First-principles data

Task: estimate the r2SCAN+rVV10 result for orthorhombic SiAs2 in Pbam.
Answer: hole density of states mass 0.61 m_e, effective density of valence states at 300 K 1.2e+19 per cm³ and distance to the next valence band 0.27 eV

Task: estimate the r2SCAN+rVV10 result for Pb2CdO2IBr in Cm.
Answer: hole density of states mass 1.4 m_e, effective density of valence states at 300 K 4.1e+19 per cm³ and distance to the next valence band 0.28 eV

Task: estimate the r2SCAN+rVV10 result for AsHg4I5 in Cmce, no. 64.
Answer: hole density of states mass 1.2 m_e, effective density of valence states at 300 K 3.5e+19 per cm³ and distance to the next valence band 0.00 eV

Task: estimate the r2SCAN+rVV10 result for InSnF3 (indium tin fluoride) in Cmcm, no. 63.
Answer: hole density of states mass 3.4 m_e, effective density of valence states at 300 K 1.6e+20 per cm³ and distance to the next valence band 0.00 eV

Task: estimate the r2SCAN+rVV10 result for Br2Rh2SSe in Cm, no. 8.
Answer: hole density of states mass 2.7 m_e, effective density of valence states at 300 K 1.1e+20 per cm³ and distance to the next valence band 0.20 eV

Q: What does r2SCAN+rVV10 give for B12H12Mn in C2/m, no. 12?
A: The hole density of states mass is 7.5 m_e, the effective density of valence states at 300 K is 5.2e+20 per cm³ and the distance to the next valence band of its spin is 0.00 eV.

Task: estimate the r2SCAN+rVV10 result for TaIrSe4 in Pmn21.
Answer: hole density of states mass 3.0 m_e, effective density of valence states at 300 K 1.3e+20 per cm³ and distance to the next valence band 0.00 eV

Task: estimate the r2SCAN+rVV10 result for CuNpI6 (copper neptunium iodide) in C2/m, no. 12.
Answer: hole density of states mass 4.7 m_e, effective density of valence states at 300 K 2.6e+20 per cm³ and distance to the next valence band of its spin 0.00 eV

Task: estimate the r2SCAN+rVV10 result for C10H10CaO8S2 in P-1.
Answer: hole density of states mass 6.7 m_e, effective density of valence states at 300 K 4.4e+20 per cm³ and distance to the next valence band 0.08 eV

Q: What does r2SCAN+rVV10 give for BrH2O2Y in P2_1/m, no. 11?
A: The hole density of states mass is 2.4 m_e, the effective density of valence states at 300 K is 9.5e+19 per cm³ and the distance to the next valence band is 0.09 eV.

Q: What does r2SCAN+rVV10 give for Zn(NO3)2·2H2O in P2_1/c, no. 14?
A: The hole density of states mass is 3.4 m_e, the effective density of valence states at 300 K is 1.6e+20 per cm³ and the distance to the next valence band is 0.19 eV.

Q: What does r2SCAN+rVV10 give for ClI2Sc in C2/m, no. 12?
A: The hole density of states mass is 0.96 m_e, the effective density of valence states at 300 K is 2.4e+19 per cm³ and the distance to the next valence band is 0.45 eV.

Q: What does r2SCAN+rVV10 give for AsF10H2Tl in P2_1/c, no. 14?
A: The hole density of states mass is 2.7 m_e, the effective density of valence states at 300 K is 1.1e+20 per cm³ and the distance to the next valence band is 0.00 eV.

Q: What does r2SCAN+rVV10 give for CrPS3Se in C2/m, no. 12?
A: The hole density of states mass is 6.1 m_e, the effective density of valence states at 300 K is 3.8e+20 per cm³ and the distance to the next valence band of its spin is 0.00 eV.

Task: estimate the r2SCAN+rVV10 result for C14H24N6Rb2 in P-1, no. 2.
Answer: hole density of states mass 3.8 m_e, effective density of valence states at 300 K 1.9e+20 per cm³ and distance to the next valence band 2.86 eV

Q: What does r2SCAN+rVV10 give for C12H14CuO7P2 in C2/c, no. 15?
A: The hole density of states mass is 11 m_e, the effective density of valence states at 300 K is 9.2e+20 per cm³ and the distance to the next valence band of its spin is 0.59 eV.

Q: What does r2SCAN+rVV10 give for SSe2Zr in P2_1/m, no. 11?
A: The hole density of states mass is 1.2 m_e, the effective density of valence states at 300 K is 3.5e+19 per cm³ and the distance to the next valence band is 0.17 eV.

Q: What does r2SCAN+U+rVV10 give for MgV2I6 (magnesium vanadium iodide) in C2/m, no. 12?
A: The hole density of states mass is 5.6 m_e, the effective density of valence states at 300 K is 3.3e+20 per cm³ and the distance to the next valence band of its spin is 0.01 eV.